Simulation summary

## Re3B in Cmcm, orthorhombic
r²SCAN results
density of states at the Fermi energy: 0.54 per eV per atom

## In5S8 in F-43m
r²SCAN results
density of states at the Fermi energy: 0.53 per eV per atom

## Sr2Zn3Ga2 in C2/m
r²SCAN results
density of states at the Fermi energy: 0.58 per eV per atom

## Sc2Zn3Al3 in Amm2, orthorhombic
r²SCAN results
density of states at the Fermi energy: 0.39 per eV per atom

## TiTa2Rh in P4mm, tetragonal
r²SCAN results
density of states at the Fermi energy: 0.56 per eV per atom

## Ca2Au9Ga3 in C222, orthorhombic
r²SCAN results
density of states at the Fermi energy: 0.28 per eV per atom

## TiNbSe4 in C2/m, monoclinic
r2SCAN+rVV10 results
density of states at the Fermi energy: 0.42 per eV per atom

## Cr2SbS2 in P21/m, monoclinic
r²SCAN results
density of states at the Fermi energy: 0.28 per eV per atom

## LaIrIn4Ga in P4/mmm, tetragonal
r²SCAN results
density of states at the Fermi energy: 0.32 per eV per atom

## La2Mg2Ag9In in C222, orthorhombic
r²SCAN results
density of states at the Fermi energy: 0.49 per eV per atom

## Y2MgCo2 in Cmmm, orthorhombic
r²SCAN results
density of states at the Fermi energy: 0.65 per eV per atom

## Cs4OsH6 in Im-3m, cubic
r2SCAN+rVV10 results
density of states at the Fermi energy: 0.35 per eV per atom

## Ti2Co2RhIrSi2 in P-4m2, tetragonal
r²SCAN results
density of states at the Fermi energy: 0.032 per eV per atom

## Y4ZrRh3 in I4/mcm
r²SCAN results
density of states at the Fermi energy: 0.87 per eV per atom

## Y5GeTe5 in C2/m, monoclinic
r2SCAN+rVV10 results
density of states at the Fermi energy: 0.22 per eV per atom

## CaCuIn2 in Cmcm
r²SCAN results
density of states at the Fermi energy: 0.28 per eV per atom

## Mg4Pd2Zn3 in P-3m1, trigonal
r²SCAN results
density of states at the Fermi energy: 0.27 per eV per atom

## CrRh2Pt in I-4m2, tetragonal
r²SCAN results
density of states at the Fermi energy: 1.25 per eV per atom

## Hf2Pd9Bi in P4/mmm
r²SCAN results
density of states at the Fermi energy: 0.28 per eV per atom

## Ba2Au3In2 in C2/m
r²SCAN results
density of states at the Fermi energy: 0.43 per eV per atom

## LaCuGa2 in Cmcm, orthorhombic
r²SCAN results
density of states at the Fermi energy: 0.31 per eV per atom

## AcRuOsSi2 in I-4m2, tetragonal
r²SCAN results
density of states at the Fermi energy: 0.32 per eV per atom

## Sc4IrAu2 in R-3m, rhombohedral
r²SCAN results
density of states at the Fermi energy: 0.81 per eV per atom

## NiPu2ZrS5 in Cmc21
r²SCAN results
density of states at the Fermi energy: 0.093 per eV per atom